With r2SCAN+rVV10, we obtain for AlBe2AgTe4 [I-4, no. 82] a magnetic moment of 0.00 μB/formula unit. With hybrid DFT (HSE06), we obtain for Ca5Ir3S6O6 [P-62m] (remark: another spin order may be lower) a total magnetic moment of 4.31 μB/formula unit. Calculations on potassium tetrachlorochromate(II) [Cmce, no. 64] with r2SCAN+U+rVV10 (remark: the magnetic order is undecided) yield a magnetic moment per formula unit of 4.00 μB. Calculations on W2ZrN4 [Pbcn, no. 60] with DFT (r2SCAN) yield a magnetic moment of 0.00 μB/formula unit. Calculations on GaBa2Se3 [Immm, no. 71] with DFT (r2SCAN) yield a net moment of 0.00 μB/formula unit. With revPBE, we obtain for Ni3CdO4 [Pm-3m, no. 221] (remark: another spin order may be lower) a total magnetization of 6.00 μB per formula unit. Calculations on NpHgBaBr6 [P312, no. 149] with r2SCAN+rVV10 yield a magnetic moment of 3.00 μB per formula unit. Calculations on MnNiPb2O6 [R3, no. 146] with r2SCAN+U yield a magnetic moment per formula unit of 5.0 μB.